DFT results

DFT (r2SCAN) predicts that Sr2Pd3AuGe4 (space group P-4m2) has an energy above hull of 24 meV/atom, a cohesive energy of 4.14 eV/atom, a states at Fermi level of 0.43 per eV per atom, an unenhanced Sommerfeld coefficient of 10.1 mJ/(mol K²), a density of 8.09 g/cm³ and a formation energy with spin-orbit coupling of -0.657 eV/atom.

DFT (r2SCAN) predicts that La2ScSi2 (space group Immm) has an energy above hull of 29 meV/atom, a cohesive energy of 4.98 eV/atom, a states at Fermi level of 0.51 per eV per atom, an unenhanced Sommerfeld coefficient of 6.00 mJ/(mol K²) and a density of 4.88 g/cm³.

r²SCAN+rVV10 gives I1 La2 Ni2 (space group P-6m2) an energy above hull of 0.0 meV/atom, a cohesive energy of 4.71 eV/atom, a states at Fermi level of 0.87 per eV per atom, an unenhanced Sommerfeld coefficient of 10.25 mJ/(mol K²), a density of 6.77 g/cm³ and a formation energy with spin-orbit coupling of -0.765 eV/atom.

DFT (r2SCAN) predicts that O10 Sr4 Ta3 (space group I4/mmm) has an energy above hull of 77 meV/atom, a cohesive energy of 6.60 eV/atom, a states at Fermi level of 0.23 per eV per atom, an unenhanced Sommerfeld coefficient of 9.0 mJ/(mol K²), a density of 7.51 g/cm³ and a formation energy with spin-orbit coupling of -3.103 eV/atom.